Simulation summary

When a dilute Hf impurity in Ti5N2 (space group #15) is calculated with r²SCAN, the solution energy of Hf is 0.09 eV, the hafnium solution energy E_sol at saturation is 0.18 eV and the volume change per Hf solute atom is 4.2 Å3.